Computed values

Crystal, Symmetry, Theory, Computed excess of the least direct gap over the band gap by DD-RSH-CAM [eV]
cubic BeCd3Te4, "P-43m, no. 215", DD-RSH-CAM with spin-orbit coupling, 0.00
monoclinic KTeOF3, "P2_1, no. 4", DD-RSH-CAM with spin-orbit coupling, 0.07